DFT results

compound  space group  system  method  remark  result
BN  -  Sb migration by the interstitial mechanism, zinc-blende, charge -1  HSE06 hybrid DFT  In earlier runs, with structures that HSE06 relaxed itself, its barrier was 5.65 eV, so r2SCAN's may not suit this or the later methods; this method missed its lab check  3D migration barrier 5.40 eV
Rb3ScO3  C2/m  -  r2SCAN meta-GGA  -  average atomic basin volume of rubidium from Bader analysis 26.7 Å3; average atomic basin volume of scandium from Bader analysis 10.3 Å3; average atomic basin volume of oxygen from Bader analysis 20.6 Å3